First-principles data

| Compound | Space group | Case | Functional | Remark | Result |
|---|---|---|---|---|---|
| YSeF | C2/m | - | rev-vdW-DF2 | - | formation energy per atom -2.92 eV/atom |
| hcp Co | - | Be_Co, 1-in-36 replacement | TM | doubtful: it includes the strain energy of another functional's geometry | substitutional energy -0.05 eV |
| GeHgS | No. 156 | p-type carriers | HSE06 + SOC | - | S at carrier concentration 1e+18 cm⁻³ and T = 900 K 377 μV K⁻¹; S at carrier concentration 1e+19 cm⁻³ and T = 900 K 540 μV K⁻¹; S at carrier concentration 1e+20 cm⁻³ and T = 900 K 349 μV K⁻¹; S at carrier concentration 1e+21 cm⁻³ and T = 900 K 161 μV K⁻¹ |
| LaNbO3 | No. 62 | - | r²SCAN | - | net magnetization 0.00 μB/atom |
| Si0.4375Ge0.5625–Si0.4375Ge0.4375Sn0.125 heterointerface, (001) orientation, at the in-plane lattice constant of Ge | - | - | HSE06 + SOC | - | band offset CBM(Si0.4375Ge0.4375Sn0.125) − CBM(Si0.4375Ge0.5625) 0.180 eV; band offset VBM(Si0.4375Ge0.5625) − VBM(Si0.4375Ge0.4375Sn0.125) -0.110 eV; calculated Eg(Si0.4375Ge0.5625) 0.699 eV; calculated Eg(Si0.4375Ge0.4375Sn0.125) 0.770 eV |
| Ag2AlMgSr | No. 119 | - | r²SCAN | - | closest Ag–Al contact distance 2.72 angstrom; closest Mg–Ag contact distance 2.72 angstrom; closest Sr–Ag contact distance 3.43 angstrom |
| HgMoO4 | No. 15 | - | r²SCAN | - | B/G ratio 2.12; longitudinal sound velocity vL 4.02 km/s; shear wave velocity 2.16 km/s; mean sound speed 2.41 km/s; θD 300 K; minimum lattice thermal conductivity 0.81 W/m·K |
| BeLiP | No. 129 | C_P | HSE06 | - | (0/-) acceptor level above the valence band 0.03 eV; (0/-) acceptor level below the conduction band 1.74 eV |
| Na3TbHo2S6 | C2/m | - | r²SCAN | - | formation energy per atom -2.15 eV/atom |
| Al4Au3Ca2Ga | No. 115 | - | r²SCAN | - | mean Ca Bader volume 14.3 Å³; mean Au Bader volume 35.7 Å³; mean Ga Bader volume 24.0 Å³; mean Al Bader volume 10.1 Å³ |
| CuMg2O8V2 | No. 14 | - | r²SCAN | - | net magnetization 0.08 μB/atom |
| Y3Au3Bi4 | I-43d | Te on Bi's site | r²SCAN+rVV10 with HSE06 band edges | - | (+/0) donor level above the valence band 0.74 eV; (+/0) donor level below the conduction band 0.00 eV |
| O12Sc6Ta | No. 148 | - | HSE06 | - | calculated energy gap for one spin direction 6.02 eV |
| Os3Sr gate on a-HfSiO4 | - | - | r²SCAN | a learned potential made the glass; this method failed a lab check: effective work function on HfO₂ | eWF 3.638 eV |
| ordered Mg0.5Hg0.5S | No. 8 | Au_Mg (site 2 of 2), 1-in-8 replacement | HSE06 | - | unit cell dimension a 4.148 angstrom; b 6.958 angstrom; unit cell dimension c 7.147 angstrom; ⟨d⟩ from the doped site to its 4 NNs 2.532 angstrom; per-atom volume change ΔV/V0 0.095 % |
| GaAlSeS | P3m1 | - | SevenNet-0+D3(BJ) (machine-learned potential) | - | single-crystal elastic constant C44 5.83 GPa; isotropic Poisson ratio (VRH) 0.265 |
| ordered BaIn3.5Al0.5 | No. 115 | V_In (q = 0) (site 3 of 5), calculated in a cell of 30 atoms | SOGGA11 | - | average DOS within approximately ±0.4 eV of the Fermi level 0.344 states/eV per atom |
| Al11CaRu | No. 12 | - | r²SCAN | - | bulk modulus 95 GPa |
| Li7O6U | No. 146 | calculated at 300 K | r²SCAN+U | - | percentage ratio of third-order to harmonic forces under classical thermal sampling 16; percentage of the inverse lifetime of heat-carrying phonons due to four-phonon collisions 5; percentage of κ_lat carried by phonon coherences 16 |
| trigonal SiO2(10-10) on monoclinic TaON(100) | - | - | r²SCAN+rVV10 | - | shortest nearest-neighbor distance across the interface 1.64 angstrom |
| Ni2PtAg3Bi6 | R-3 | - | HSEsol | - | average DOS within approximately ±0.4 eV of the Fermi level 0.299 states/eV per atom; energy relative to the composition-weighted average of PtAgBi2 and NiAgBi2 in their P-3m1 forms 1.244 meV/atom |
| S2Se4TiZr2 | No. 12 | - | r²SCAN+D3(BJ) | - | volume per atom 23.4 Å³/atom |
| cubic Ti3AlN(100) on orthorhombic SrSnO3(010) | - | - | r²SCAN+rVV10 | this method failed a lab check: work of separation | work of separation 2.95 J/m² |
| ordered Cd0.5Zn0.5F2 | No. 88 | - | r²SCAN shifted to the HSE06 gap | - | photon energy hν at the 1 per micron onset of direct absorption 6.06 eV; calculated absorption onset relative to the band gap 0.18 eV; photon energy hν at the 10 per micron onset of direct absorption 6.77 eV; direct contribution to the absorption coefficient at 589 nm 0.00 per μm; ideal solar cell efficiency for a 0.5 μm thick absorber with direct absorption only 0.0 % |
| DyPo | No. 225 | - | r²SCAN+rVV10 | - | absolute Raman scattering efficiency of the strongest line 0 ×10⁻⁹ per cm per sr; Raman scattering efficiency dS/dΩ summed over all modes 0 ×10⁻⁹ per cm per sr |
| Ge7Rh2Y3 | No. 65 | - | r²SCAN | - | 400–700 nm absorption cross section per volume of a sphere in water in the small-particle limit 14 μm²/μm³; 700–1350 nm absorption cross section per volume of a sphere in water in the small-particle limit 5.2 μm²/μm³ |
| Al2SSe3Zn | No. 1 | calculated at 300 K | r²SCAN | - | phonon frequency at 50% of cumulative κ_lat (grain size 100 nm) 56 1/cm; phonon frequency at 90% of cumulative κ_lat (grain size 100 nm) 111 1/cm |
| MnIr2Ga4 | R-3m | - | r²SCAN | - | N_3d(EF) of Mn in states/(eV·Mn atom) 0.35; N_5d(EF) of Ir in states/(eV·Ir atom) 0.28; N_4s(EF) of Ga in states/(eV·Ga atom) 0.031; N_4p(EF) of Ga in states/(eV·Ga atom) 0.15 |
| AlCsF6Hg | No. 74 | - | r²SCAN | - | energy above hull (E_hull) 0.0 meV/atom; cohesive energy 4.10 eV/atom; mass density 5.47 g/cm³; heat of formation with spin-orbit effects included -2.980 eV/atom |
| Ag5LaSe4 | No. 71 | - | r²SCAN | - | reflectance at 450 nm 32 %; reflectance at 550 nm 29 %; reflectance at 633 nm 28 %; reflectance at 650 nm 28 % |
| Ba6BiI5 | C2/m | - | r²SCAN+rVV10 | - | volume per atom 42.5 Å³/atom |
| Cr2PdSe4 | No. 227 | - | r²SCAN | - | N_4d(EF) of Pd in states/(eV·Pd atom) 0.88; N_3d(EF) of Cr in states/(eV·Cr atom) 0.31; N_4p(EF) of Se in states/(eV·Se atom) 0.37 |